DFT results

crystal, symmetry, method, heat of formation [eV atom⁻¹]
tetragonal La2Ni3PtGe4, P-4m2, DFT-r2SCAN, -0.78